Computed values

Calculations on Nb₃N₂ in C2/m with DFT (r2SCAN) yield a magnetic moment of 0.00 μB/formula unit. Calculations on MoTlF₆ in Fm3̄m with WC (remark: another spin order may be lower) yield a net magnetic moment of 1.00 μB/formula unit. With DFT (r2SCAN), we obtain for Zr₅Zn₄ in P6₃/mcm a magnetic moment of 0.00 μB/formula unit. With DFT (r2SCAN), we obtain for Ir₂GaGe₂ in P4̄c2 a total spin moment per formula unit of 0.00 μB.